First-principles data

According to r2SCAN+U, the (10-14) surface of AgCoF3 in R-3c (ending in F over AgCoF, from the bulk band edges) has a surface electron affinity of 4.56 eV.